Within vdW-DF-C09, Nb3S4Se4W (P1) (remark: doubtful: it includes the strain energy of another functional's geometry) is found to have a mixing enthalpy with respect to C2/m WSeS and C2/m NbSeS of 7.966 meV/atom.